Q: What does r2SCAN+rVV10 give for RbSbTe₂ [R3̄m]?
A: The net magnetization is 0.00 Bohr magnetons per atom.

Q: What does r2SCAN+U give for hureaulite (Mn₅(HPO₄)₂(PO₄)₂·4H₂O) (remark: the magnetic order is undecided)?
A: The net magnetization is 0.13 Bohr magnetons per atom.